Calculated properties

Compound & Space group & System & measured & Method & Remark & Result \\
\hline
cubic Rh$_{17}$S$_{15}$ & Pm-3m & - & - & r²SCAN & - & formation enthalpy -0.55 eV atom⁻¹ \\
orthorhombic MgTaIr$_2$ & Pmmm & - & - & r²SCAN & - & resistivity × MFP, worst axis 59.0 ×10⁻¹⁶ Ω m² \\
ZnSc$_2$O$_4$ spinel & - & Va$_{\mathrm{Zn}}$ & - & r2SCAN with HSE06 band edges & - & unpaired-spin count for q = -1 1; unpaired-spin count for q = -2 0.00 \\
monoclinic SbO$_2$F & Cc & - & - & HSE06 & - & high-frequency relative permittivity 3.39; refraction index 1.84; birefringence Δn 0.114; sub-bandgap reflectance 0.088; high-frequency polarizability α$_∞$ 5.31 Å³ per formula unit \\
tetragonal ordered Sn$_{0.25}$Ge$_{0.5}$Si$_{0.25}$ & I-42d & - & - & r2SCAN+SOC & The undoped crystal's own electrons and holes change the coefficient by 10 μV/K or more up to 10¹⁸ per cm³ at 600 K and up to 10¹⁹ at 900 K, and the second set's often at heavier doping and lower temperature too. Those values, of which some even have their sign reversed, hang on the gap, and on giving electrons and holes the same relaxation time. r2SCAN usually makes a gap too narrow. HSE06 gives these bands a gap of 0.92 eV & ratio of electrical conductivity to relaxation time at 300 K without doping 3.2e-05 ×10¹⁸ per Ω m s; ratio of electrical conductivity to relaxation time at 600 K without doping 0.030 ×10¹⁸ per Ω m s; ratio of electrical conductivity to relaxation time at 900 K without doping 0.40 ×10¹⁸ per Ω m s \\
monoclinic Sr$_6$SeS$_5$ & C2/m & Va$_{\mathrm{Se}}$, growth conditions giving the lowest defect formation energy & - & r2SCAN+rVV10 with HSE06 band edges & further charges may be stable & formation energy ΔE$_f$ with the Fermi level at the center of the bandgap -0.71 eV \\
glassy silicon lanthanum zirconium oxynitride (La/(Si+La+Zr) = 0.25, Zr/(Si+La+Zr) = 0.23, N/(N+O) = 0.12) & - & - & - & r2SCAN+rVV10 & a learned potential made the glass; this method failed its lab check; its conductivities tend to be low & AF thermal conductivity at 100 K 0.370 W m-1 K-1; AF thermal conductivity at 150 K 0.502 W m-1 K-1; AF thermal conductivity at 200 K 0.594 W m-1 K-1; AF thermal conductivity at 250 K 0.659 W m-1 K-1; AF thermal conductivity at 400 K 0.772 W m-1 K-1; AF thermal conductivity at 500 K 0.811 W m-1 K-1 \\
Hf3Pd4P4 & Pm & - & - & r²SCAN & - & N(E$_F$) 0.089 per eV per atom \\
Ca4Cu3Al & Pmm2 & - & - & r²SCAN & - & G-modulus 16.5 GPa; Young modulus 43.2 GPa; Poisson ratio 0.31; calculated density 3.15 g/cm3; bulk modulus 37.2 GPa; elastic anisotropy index Aᵁ 1.3 \\
rhombohedral Sc$_4$Ir$_2$Tl & R-3m & - & - & HSE06 & - & density of states N(E) averaged over approximately E$_F$ ± 0.2 eV 0.365 states/eV per atom \\
θ-Al2O3 & C2/m & F on O's site next to a vacancy of O & - & PBE0 & - & (+3/+1) CTL above the VBM 3.20 eV; (+1/0) CTL above the VBM 6.15 eV; (0/-1) CTL above the VBM 6.32 eV \\
monoclinic Ba$_2$Sr$_2$AsPH$_2$ & P2$_1$ & - & - & r2SCAN+rVV10 & - & net spin moment 0.00 Bohr magnetons per atom \\
rhombohedral FeCoBe$_8$AlSi & R3m & gap: HSE06, wavelength: 365, period: 100, width: 30, height: 150 & - & an index that was given by hand & a lower bound, with an index that was given by hand & wire-grid PER at 365 nm 67.6 dB \\
orthorhombic Ti$_2$SnO$_4$ & Imm2 & - & - & r2SCAN+U+rVV10 & - & calculated density 5.06 g/cm3; decomposition energy ΔE$_d$ (compound minus competing phases) 48 meV atom⁻¹; total DOS at the Fermi energy 0.23 per eV per atom \\
orthorhombic CoPt$_2$ & Immm & - & - & LDA & - & density of states N(E) averaged over approximately E$_F$ ± 0.2 eV 1.131 states/eV per atom; mean Fermi velocity ⟨v$_F$⟩ 3.467 10⁵ m/s; spin polarization P close to the Fermi level -34.74 %; maximum site-projected spin moment 1.858 Bohr magnetons \\
triclinic Ba$_2$Cr$_5$S$_{10}$ & P-1 & - & - & r²SCAN & - & NN Cr–S separation 2.28 angstrom; NN Ba–S separation 3.13 angstrom \\
orthorhombic Pd$_2$AgAs & Cmcm & - & - & r²SCAN & - & volume per atom 16.3 Å³ per atom \\
tetragonal Ir$_5$Sn$_7$ & I4mm & T/K = 300 & - & r²SCAN & - & median mean free path (MFP) of heat-conducting phonons 30 nm; median group velocity v$_g$ of the heat carriers 2.2 km s⁻¹; median lifetime of heat-carrying phonons 13 ps \\
cubic Ti$_2$WNi & Fm-3m & - & - & PBEsol & - & softest optical mode frequency at q = 0 (negative if unstable) 190.6 cm-1 \\
rock-salt BaO & Fm-3m & - & refractive index = 1.98 (at 589 nm, made by fusion) & HSE06+BSE & - & 589 nm refractive index with excitonic contributions included 2.165 \\
tetragonal MgHfN$_2$ & I4$_1$/amd & T/K = 300 & - & r²SCAN & - & phonon frequency below which 50% of the heat is carried for a grain size of 100 nm 107 cm-1; phonon frequency below which 90% of the heat is carried for a grain size of 100 nm 414 cm-1 \\
NaIrIO6 & P312 & - & - & r²SCAN & - & electron density-of-states effective mass 10 m₀; effective density of states at the conduction band edge at 300 K 8.4e+20 per cm³; ΔE to next CB (same spin) 1.35 eV; m$_h$* 3.0 m₀; hole density-of-states effective mass 3.6 m₀; valence-band effective DOS at 300 K 1.7e+20 per cm³ \\
rhombohedral Sr$_2$NH & R-3m & negative charge carriers (e⁻) & - & r2SCAN+SOC & - & maximum PF/τ at 300 K 11 ×10¹⁰ W/(m K² s); maximum PF/τ at 600 K 31 ×10¹⁰ W/(m K² s); maximum PF/τ at 900 K 54 ×10¹⁰ W/(m K² s) \\
trigonal Pd$_{13}$Tl$_9$ & P-3m1 & Va$_{\mathrm{Tl}}^{0}$ (site 2 of 3), 44-atom supercell & - & PBEsol & - & density of states N(E) averaged over approximately E$_F$ ± 0.4 eV 0.402 states/eV per atom \\
SrMg2Bi2 & P-3m1 & temperature: 300 & - & Boltzmann equation in the hybrid HSE06 & - & mean phonon thermal conductivity at 300 K from Boltzmann transport with the HSE06 hybrid functional 4.65 W m-1 K-1; lattice thermal conductivity along the least conductive direction at 300 K (BTE, HSE06) 4.51 W m-1 K-1; max/min LTC anisotropy at 300 K (DFT-HSE06 + BTE) 1.05; mean frequency-normalised phonon linewidth at 300 K from HSE06 Boltzmann transport 1.04 %; relative coherence contribution to the lattice thermal conductivity at 300 K (BTE, HSE06) 1.00 % \\
trigonal Ba$_3$ZnNb$_2$O$_9$ & P-3m1 & N$_{\mathrm{O}}$, 6i site at (0.17, 0.83, 0.68), under the growth conditions most favorable for the defect & - & r2SCAN with HSE06 band edges & further charges may be stable & ΔE$_f$(q = 0) with the Fermi energy at the VBM 2.59 eV; ΔE$_f$(q = -1) with the Fermi energy at the VBM 4.26 eV \\
Ta4BSe5 & C2/m & - & - & r²SCAN & - & resistivity × MFP, worst axis 193 ×10⁻¹⁶ Ω m² \\
CuN3 & I41/a & - & formation enthalpy = 281 kJ/mol & r²SCAN & - & formation enthalpy 0.60 eV atom⁻¹ \\
triclinic Sb$_4$(AsN$_2$)(N$_3$)$_{11}$ & P1 & - & - & G0W0 with spin-orbit coupling & - & calculated band-gap energy 3.13 eV \\
hexagonal NaPt$_2$Se$_3$ & P6$_3$mc & - & - & r²SCAN & - & ab-plane effective electron mass 0.37 m₀; electron effective mass along c 1.4 m₀ \\
Hf2W2C3 & C2/m & - & - & r²SCAN & - & reflectivity at 450 nm 47 %; reflectivity at 550 nm 46 %; reflectivity at 633 nm 47 %; reflectivity at 650 nm 47 % \\
stannite Ag$_2$CdGeSe$_4$(100) slab & I-42m & 5.9 Å slab & - & HSE06 & - & calculated minimum direct band gap 1.996 eV \\